triclinic CH3N3O2S (#2); r2SCAN+D3(BJ); heat of formation: -0.22 eV per atom